Computed values

r²SCAN predicts that RbEuTe2O8 [C2/c] has an energy above hull of 0.0 meV/atom, a cohesive energy of 4.22 eV/atom, a density of 6.27 g/cm³ and a formation energy with spin-orbit coupling of -1.699 eV/atom.